Calculated properties

compound & space group & case & method & remark & ΔE$_f$ [eV/atom] & experiment \\
\hline
K4Ce3MnSe8 & R-3m & - & r2SCAN+rVV10 & - & -1.77 & - \\
Co$_{1.5}$Fe$_{0.5}$MnAl & Fm$\bar{3}$m & random mixed crystal & DFT (r2SCAN) & - & -0.28 & - \\
ScInSe2O6F2 & Pm & - & optB88-vdW & doubtful: it includes the strain energy of another functional's geometry & -1.97 & - \\
Ti$_4$Ni$_3$Pt$_3$ & Amm2 & m/n superlattice, m = 1, n = 1 & DFT (r2SCAN) & - & -0.70 & - \\
Li$_4$SeO$_5$ & C2/c & - & hybrid DFT (HSE06) & - & -1.68 & - \\
Ba$_2$ZnBi$_2$ & Cmc2$_1$ & - & r2SCAN+rVV10 & - & -0.88 & - \\
Sc$_5$GeTe$_4$ & I4/m & - & DFT (r2SCAN) & - & -1.27 & - \\
rhodochrosite (manganese carbonate) & R$\bar{3}$c & - & r2SCAN+rVV10 & - & -1.78 & formation enthalpy = -882.8 kJ/mol (powder, 298 K, precipitated solid) \\
Au$_2$IrWSe$_6$ & P2$_1$/m & - & r2SCAN+rVV10 & - & -0.27 & - \\
Ca$_4$Pt$_3$Cu & Pmm2 & - & DFT (r2SCAN) & - & -0.79 & - \\
Li$_2$CaP$_2$ & I4/mmm & - & LAK & - & -0.91 & - \\
Ca$_3$PdNi & P2$_1$/m & - & DFT (PBEsol) & - & -0.34 & - \\